Crystal	Symmetry	Method	Result
TaCo2	Fd-3m, No. 227	EAM (force field)	unit-cell volume 312.6 Å³; number of atoms in the cell 24
BaSr3Te4	Pm-3m, No. 221	PBEsol	unit-cell volume 301.5 Å³; number of formula units Z 1
MgZnO2	Pm, No. 6	MACE-MPA-0 (machine-learned potential)	unit-cell volume 147.6 Å³; number of atoms in the cell 12
CaRhP	Pnma, No. 62	BEEF-vdW	unit-cell volume (Z = 4) 213.6 Å³
YPd4Cu2Si	R-3m, No. 166	r²SCAN+D3(BJ)-ATM+SOC	unit-cell volume (hexagonal axes, Z = 3) 361.3 Å³; volume per atom 15.06 Å³
VNi3	P6_3/mmc, No. 194	PBEsol	unit-cell volume (8 atoms) 86.19 Å³
BaSrSn2Se3S	P2_1, No. 4	r²SCAN	unit-cell volume (16 atoms) 504.2 Å³; volume per atom 31.51 Å³
B2 HfPt	Pm-3m	PBEsol	unit-cell volume 35.78 Å³; number of atoms in the cell 2
Ga2Al2P3As	Amm2, No. 38	GFN1-xTB (tight binding)	unit-cell volume 352.3 Å³; number of atoms in the cell 16
CaAu5	P6/mmm, No. 191	PBEsol+SOC	unit-cell volume (Z = 1) 119.6 Å³
RuPdAl2	Fm-3m, No. 225	PBEsol	unit-cell volume (Z = 4) 215.0 Å³
Li2MgGeO4	Pmn2_1, No. 31	r²SCAN	unit-cell volume (Z = 2) 172.2 Å³
Cs2ZnSi	Cmcm, No. 63	SevenNet-l3i5 (machine-learned potential)	unit-cell volume (16 atoms) 604.8 Å³
Sc3GaN4	C2/m, No. 12	r²SCAN	unit-cell volume (16 atoms) 176.1 Å³
ZnSc2SiO6	I4/m	PET-MAD-S 1.6 (machine-learned potential)	unit-cell volume 194.2 Å³; number of formula units Z 2
Rb2ScSbSe4	R-3m, No. 166	vdW-DF3-opt2	unit-cell volume (hexagonal axes) 688.1 Å³; number of atoms in the cell 24